Computed values

Cd3Zn2Te5 (I-4m2) by PET-OMAD-S (machine-learned potential) -> cell volume V (20 atoms) 633.2 Å³
Ta$_{2}$FeCo$_{9}$ (P4/mmm) by r2SCAN -> volume of the conventional unit cell 139.9 Å³, number of formula units Z 1
SrHfV2O8 (C2/m) by r2SCAN -> cell volume V (Z = 2) 367.7 Å³
Na$_{2}$WTcO$_{6}$ (P-1) by r2SCAN -> cell volume 246.4 Å³, number of formula units Z 2, volume per atom 12.32 Å³
Ni$_{2}$AlAs (Pmn2$_{1}$) by LDA -> cell volume 100.7 Å³, number of formula units Z 2, volume per atom 12.59 Å³
MnAu$_{8}$Cu$_{2}$ (C2/m) by PBEsol -> cell volume V 347.6 Å³, number of atoms in the cell 22, volume per atom 15.80 Å³
face-centered cubic Li by r2SCAN -> conventional cell volume 81.13 Å³, number of atoms in the cell 4
Sn$_{5}$ZnO$_{6}$ (P-3m1) by SevenNet-0 (machine-learned potential) -> volume of the conventional unit cell (12 atoms) 184.4 Å³